DFT results

[DFT (r2SCAN)] ordered Cs0.5Rb1.5ZnH4 [P-3m1, No. 164]: VB1–VB2 splitting = 0.09 eV
[DFT (r2SCAN)] NaHoSiO4 [Pnma]: VB1–VB2 splitting = 0.00 eV